Calculated properties

compound	space group	case	functional	remark	result
Sr8Mn2FeN8	No. 12	-	r2SCAN	-	shear modulus 35.7 GPa; Young's modulus 90.7 GPa; Poisson ratio 0.27; density 4.52 g/cm³; hydrostatic bulk modulus 64.5 GPa; universal anisotropy index 0.26
BaSr3SbBr5	No. 44	-	PET-OMat-S (machine-learned potential)	-	volume 38.7 Å³ per atom
wurtzite ZnO	P63mc	vacancy of Zn next to a vacancy of Zn	PBE0	v_Zn–v_Zn(-4) may not be converged	transition level above valence band (-3/-4) 2.85 eV
CaPb2UO6 (10-1)	No. 14	O termination above O, from the bulk band edges	r2SCAN	-	surface electron affinity 3.76 eV